According to DFT-r2SCAN, Mg₃Ir (P6₃/mmc, no. 194) has a Drude plasma frequency of 4.95 eV, a r.m.s. Fermi speed of 7.10 ×10⁵ m/s, a figure of merit ρ_0λ of 15.3 ×10⁻¹⁶ Ω m², a minimum plasma frequency of 4.83 eV, a Drude plasma energy (maximum over directions) of 5.19 eV and a figure of merit ρλ along the optimal transport axis of 13.4 ×10⁻¹⁶ Ω m².

According to DFT-r2SCAN, Ti₄CuGa₅ (P4/m, no. 83) has a Drude plasma frequency of 3.06 eV, a r.m.s. Fermi speed of 2.98 ×10⁵ m/s, a figure of merit ρ_0λ of 16.8 ×10⁻¹⁶ Ω m², a minimum plasma frequency of 2.94 eV, a Drude plasma energy (maximum over directions) of 3.11 eV and a figure of merit ρλ along the optimal transport axis of 15.4 ×10⁻¹⁶ Ω m².

At the r2SCAN+rVV10 level, Y₅SnBi₄ (I4/m, no. 87) shows a Drude plasma frequency of 2.86 eV, a r.m.s. Fermi speed of 5.75 ×10⁵ m/s, a figure of merit ρ_0λ of 37.0 ×10⁻¹⁶ Ω m², a minimum plasma frequency of 2.78 eV, a Drude plasma energy (maximum over directions) of 3.01 eV and a figure of merit ρλ along the optimal transport axis of 34.0 ×10⁻¹⁶ Ω m².

At the DFT-r2SCAN level, W3Fe (Cmmm) shows a Drude plasma frequency of 5.56 eV, a r.m.s. Fermi speed of 5.98 ×10⁵ m/s, a figure of merit ρ_0λ of 10.6 ×10⁻¹⁶ Ω m², a minimum plasma frequency of 3.24 eV, a Drude plasma energy (maximum over directions) of 6.60 eV and a figure of merit ρλ along the optimal transport axis of 8.03 ×10⁻¹⁶ Ω m².

At the DFT-r2SCAN level, MgIr2Zn (C2/m) shows a Drude plasma frequency of 5.29 eV, a r.m.s. Fermi speed of 6.58 ×10⁵ m/s, a figure of merit ρ_0λ of 11.8 ×10⁻¹⁶ Ω m², a minimum plasma frequency of 4.16 eV, a Drude plasma energy (maximum over directions) of 5.99 eV and a figure of merit ρλ along the optimal transport axis of 9.55 ×10⁻¹⁶ Ω m².

According to r2SCAN+rVV10, Ca2AgAuBi2 (Pm) has a Drude plasma frequency of 0.74 eV, a r.m.s. Fermi speed of 3.74 ×10⁵ m/s, a figure of merit ρ_0λ of 360 ×10⁻¹⁶ Ω m², a minimum plasma frequency of 0.68 eV, a Drude plasma energy (maximum over directions) of 0.77 eV and a figure of merit ρλ along the optimal transport axis of 335 ×10⁻¹⁶ Ω m².

At the DFT-r2SCAN level, Tb₂RhSi₃ (P6₃/mmc, no. 194) shows a Drude plasma frequency of 2.72 eV, a r.m.s. Fermi speed of 4.72 ×10⁵ m/s, a figure of merit ρ_0λ of 34.1 ×10⁻¹⁶ Ω m², a minimum plasma frequency of 2.63 eV, a Drude plasma energy (maximum over directions) of 2.77 eV and a figure of merit ρλ along the optimal transport axis of 32.0 ×10⁻¹⁶ Ω m².

According to DFT-r2SCAN, ScAg₇ (Fm3̄m, no. 225) has a Drude plasma frequency of 4.26 eV, a r.m.s. Fermi speed of 6.51 ×10⁵ m/s and a figure of merit ρ_0λ of 18.4 ×10⁻¹⁶ Ω m².

At the DFT-r2SCAN level, Ba₃Ag (Immm, no. 71) shows a Drude plasma frequency of 2.29 eV, a r.m.s. Fermi speed of 3.44 ×10⁵ m/s, a figure of merit ρ_0λ of 34.5 ×10⁻¹⁶ Ω m², a minimum plasma frequency of 1.63 eV, a Drude plasma energy (maximum over directions) of 2.60 eV and a figure of merit ρλ along the optimal transport axis of 27.2 ×10⁻¹⁶ Ω m².

At the DFT-r2SCAN level, Ti₄AlSi₇ (I4̄m2, no. 119) shows a Drude plasma frequency of 2.52 eV, a r.m.s. Fermi speed of 3.48 ×10⁵ m/s, a figure of merit ρ_0λ of 29.3 ×10⁻¹⁶ Ω m², a minimum plasma frequency of 1.69 eV, a Drude plasma energy (maximum over directions) of 2.84 eV and a figure of merit ρλ along the optimal transport axis of 23.4 ×10⁻¹⁶ Ω m².

According to r2SCAN+U, Sr3FeTc2O9 (P-3m1) has a Drude plasma frequency of 1.52 eV, a r.m.s. Fermi speed of 2.13 ×10⁵ m/s, a figure of merit ρ_0λ of 46.7 ×10⁻¹⁶ Ω m², a minimum plasma frequency of 0.21 eV, a Drude plasma energy (maximum over directions) of 1.86 eV and a figure of merit ρλ along the optimal transport axis of 31.3 ×10⁻¹⁶ Ω m².

According to DFT-r2SCAN, LaY₂Ni₉ (R3̄m, no. 166) has a Drude plasma frequency of 2.50 eV, a r.m.s. Fermi speed of 2.08 ×10⁵ m/s, a figure of merit ρ_0λ of 19.2 ×10⁻¹⁶ Ω m², a minimum plasma frequency of 2.50 eV, a Drude plasma energy (maximum over directions) of 2.50 eV and a figure of merit ρλ along the optimal transport axis of 19.1 ×10⁻¹⁶ Ω m².

According to DFT-r2SCAN, TaFe₄Co (F4̄3m, no. 216) has a Drude plasma frequency of 3.11 eV, a r.m.s. Fermi speed of 2.00 ×10⁵ m/s, a figure of merit ρ_0λ of 13.7 ×10⁻¹⁶ Ω m² and a spin polarisation of the current of 48 %.

According to DFT-r2SCAN, Ca₈Pd₃Ag₂ (Cmmm, no. 65) has a Drude plasma frequency of 3.08 eV, a r.m.s. Fermi speed of 4.90 ×10⁵ m/s, a figure of merit ρ_0λ of 26.5 ×10⁻¹⁶ Ω m², a minimum plasma frequency of 3.02 eV, a Drude plasma energy (maximum over directions) of 3.17 eV and a figure of merit ρλ along the optimal transport axis of 25.4 ×10⁻¹⁶ Ω m².

At the DFT-r2SCAN level, Mn₂PtAl (I4̄m2, no. 119) shows a Drude plasma frequency of 2.01 eV, a r.m.s. Fermi speed of 2.22 ×10⁵ m/s, a figure of merit ρ_0λ of 29.7 ×10⁻¹⁶ Ω m², a minimum plasma frequency of 2.00 eV, a Drude plasma energy (maximum over directions) of 2.01 eV and a figure of merit ρλ along the optimal transport axis of 28.5 ×10⁻¹⁶ Ω m².

According to DFT-r2SCAN, CaLa₃Ir (C2, no. 5) has a Drude plasma frequency of 1.51 eV, a r.m.s. Fermi speed of 1.72 ×10⁵ m/s, a figure of merit ρ_0λ of 41.5 ×10⁻¹⁶ Ω m², a minimum plasma frequency of 1.32 eV, a Drude plasma energy (maximum over directions) of 1.63 eV and a figure of merit ρλ along the optimal transport axis of 35.8 ×10⁻¹⁶ Ω m².